First-principles data

r2SCAN meta-GGA predicts that KGdP₂O₇ in C2 has a μ_Gd of 6.85 Bohr magnetons.